According to the Bethe-Salpeter equation for an X-ray absorption spectrum (on r2SCAN's bands), MgCN₂ (R-3m, #166) has a N K-edge XANES first-peak cross section (BSE) of 4.52 Mb.